Computed values

Within DFT-r2SCAN, orthorhombic intermetallic La₂Pt₄Al₅ (Fmmm, no. 69) is found to have a zz component of the La electric-field-gradient tensor in its principal axis system of 16.1 ×10²¹ V/m², a quadrupole asymmetry parameter for lanthanum of 0.40, an absolute value of the nuclear quadrupole coupling constant of lanthanum of 80.1 MHz and a highest NQR transition frequency for La of 16.9 MHz.